formula, space group, system, method, remark, result
Sc2TaPt3, Immm, -, HISS, -, lowest optical phonon at the zone centre (negative if imaginary) 66.28 cm⁻¹
SrCaAl, P4/nmm, cell parameters taken from SrCaZn, HSEsol, -, lowest optical phonon at the zone centre (negative if imaginary) 76.33 cm⁻¹
InGaAl2P4, I-4, -, GGA-PBEsol, -, lowest optical phonon at the zone centre (negative if imaginary) 91.74 cm⁻¹; mean lattice thermal conductivity at 300 K 26.21 W/(m K); lattice thermal conductivity across the c axis at 300 K 26.89 W/(m K); lattice thermal conductivity along the c axis at 300 K 24.85 W/(m K); mean lattice thermal conductivity at 300 K with a single isotope of each element 26.42 W/(m K)
MgCd2Se3, Cmc21, +2% biaxial strain in the (001) plane, PET-OMAD-S (machine-learned potential), -, lowest optical phonon at the zone centre (negative if imaginary) 35.21 cm⁻¹
Zn5S4Te, I-4m2, -, r²SCAN, -, lowest optical phonon at the zone centre (negative if imaginary) 52.16 cm⁻¹; mean lattice thermal conductivity at 300 K 12.53 W/(m K); lattice thermal conductivity across the c axis at 300 K 14.82 W/(m K); mean lattice thermal conductivity at 300 K with a single isotope of each element 13.14 W/(m K)
Y2AlInO6, Cm, -1% biaxial strain parallel to (100), HSE, -, lowest optical phonon at the zone centre (negative if imaginary) 89.04 cm⁻¹
AlGe2Sb, I-42d, -0.8% biaxial strain parallel to (001), GGA-PBEsol, -, lowest optical phonon at the zone centre (negative if imaginary) 55.53 cm⁻¹
nickel germanate (Ni2GeO4), Fd-3m, "+2% (001) biaxial strain, out-of-plane dimension fixed", GGA-PBEsol, -, lowest optical phonon at the zone centre (negative if imaginary) 148.6 cm⁻¹
Fe3CoPt2, P4/mmm, -, HISS, doubtful: it relaxed to a cell whose proportions differ from the given one's by over 8%, lowest optical phonon at the zone centre (negative if imaginary) 65.26 cm⁻¹
La3FeBi, R3m, -1% biaxial strain in the (0001) plane, MACE-MPA-0 (machine-learned potential), -, lowest optical phonon at the zone centre (negative if imaginary) 45.11 cm⁻¹
Zr2HfN, Immm, -, PET-MAD-S 1.6 (machine-learned potential), -, lowest optical phonon at the zone centre (negative if imaginary) 128.5 cm⁻¹
Pt3Ni2Ag, P4/mmm, -, PET-OMat-S (machine-learned potential), -, lowest optical phonon at the zone centre (negative if imaginary) 55.44 cm⁻¹
WCu2Ni, I4/mmm, -, HSE, -, lowest optical phonon at the zone centre (negative if imaginary) 135.0 cm⁻¹
Ga5Al3P8, R3m, -, PET-OMAD-S (machine-learned potential), -, lowest optical phonon at the zone centre (negative if imaginary) 39.12 cm⁻¹; mean lattice thermal conductivity at 300 K 42.27 W/(m K); lattice thermal conductivity across the c axis at 300 K 50.12 W/(m K); lattice thermal conductivity along the c axis at 300 K 26.57 W/(m K); mean lattice thermal conductivity at 300 K with a single isotope of each element 44.05 W/(m K)
CoBi2O6, P-31m, +0.8% uniaxial strain along [0001], r²SCAN, -, lowest optical phonon at the zone centre (negative if imaginary) 29.65 cm⁻¹
CdPbGeO4, Pmc21, -, r²SCAN, -, lowest optical phonon at the zone centre (negative if imaginary) 62.78 cm⁻¹
MgZn3S3Te, Pmn21, -, r²SCAN, -, lowest optical phonon at the zone centre (negative if imaginary) 55.97 cm⁻¹
AgCu2PS4, Pmn21, +1.6% biaxial strain parallel to (001), r²SCAN, -, lowest optical phonon at the zone centre (negative if imaginary) 35.86 cm⁻¹; mean electronic relative permittivity 7.774; long-wavelength refractive index (mean over directions) 2.788
HfPdZn2, F-43m, -, r²SCAN, -, lowest optical phonon at the zone centre (negative if imaginary) 124.9 cm⁻¹
Ag2ZnSiSSe3, Cm, -1.6% biaxial strain parallel to (100), HSE, -, lowest optical phonon at the zone centre (negative if imaginary) 44.02 cm⁻¹
beta-tin, -, under uniaxial strain of -1% in the [001] direction, GGA-PBEsol, -, lowest optical phonon at the zone centre (negative if imaginary) 41.82 cm⁻¹
Pb2Zn3S2Se3, R3m, -, PET-OMAD-S (machine-learned potential), -, lowest optical phonon at the zone centre (negative if imaginary) -39.02 cm⁻¹
In5Al3Sb8, R3m, -, PET-MAD-S 1.6 (machine-learned potential), -, lowest optical phonon at the zone centre (negative if imaginary) 20.06 cm⁻¹
Au4Ga3, I4/mmm, cell parameters taken from Au4Al3, GGA-PBEsol, -, lowest optical phonon at the zone centre (negative if imaginary) 32.07 cm⁻¹